{"compound": "Mo2O3 (molybdenum(III) oxide)", "space_group": "R-3c", "system": "temperature: 300, grain: 20", "method": "Boltzmann equation in PET-OMat, on a structure that the potential relaxed and DFT didn't", "mean phonon thermal conductivity κph at 300 K and 20 nm grain size from the Boltzmann transport equation with a machine-learned interatomic potential [W/(m·K)]": 6.82}